{"formula": "a-Ge0.13Sb0.09Te0.78", "xc": "r2SCAN with HSE06's shift", "remark": "a learned potential made the glass", "n(1550 nm)": 4.895}
{"formula": "Zr3Zn", "sg": "Pm-3n", "case": "(110) surface, ending in Zr over Zr and Zr", "xc": "DFT (r2SCAN)", "vacuum work function [eV]": 3.35}